Computed values

* nickel scandium selenide NiScSe (P2_1/m, #11): r2SCAN+rVV10 density 5.54 g/cm³, energy above competing phases 63 meV/atom, cohesive energy 5.17 eV/atom, states at Fermi level 0.48 per eV per atom
* lithium dysprosium sulfide LiDy6S8 (C2/m, #12): r2SCAN energy of formation -2.31 eV/atom